Simulation summary

1. beta-cerium disulfide, at T = 600 K: r²SCAN phononic part of the thermal conductivity 1.4 W/(m K), monoisotopic lattice thermal conductivity 1.4 W/(m K), lattice thermal conductivity at a grain size of 100 nm 1.2 W/(m K), lattice heat diffusivity 0.80 mm²/s, CV per unit volume 1.80 MJ/(m³ K), heat-capacity-weighted mean anharmonic linewidth relative to frequency (%) 4.1
2. cobalt thiogallate [I-42m, No. 121], at T = 600 K: r²SCAN lattice thermal conductivity along the a axis 8.3 W/(m K), lattice thermal conductivity κl in the b direction 8.3 W/(m K), κph ∥ c 7.7 W/(m K)
3. zircon-type lutetium vanadate, at T = 300 K: r²SCAN lattice thermal conductivity along the a axis 6.4 W/(m K), lattice thermal conductivity κl in the b direction 6.4 W/(m K), κph ∥ c 7.8 W/(m K) [experimental value: thermal conductivity 9.77 W/(m K) (zircon type, along c), thermal conductivity 8 W/(m K) (single crystal, along c, undoped, approximate literature average)]
4. Mg2B2O5 [P-1], at 300 K: r²SCAN phononic part of the thermal conductivity 11 W/(m K), monoisotopic lattice thermal conductivity 11 W/(m K), lattice thermal conductivity at a grain size of 100 nm 7.6 W/(m K), lattice heat diffusivity 4.2 mm²/s, CV per unit volume 2.64 MJ/(m³ K), heat-capacity-weighted mean anharmonic linewidth relative to frequency (%) 1.3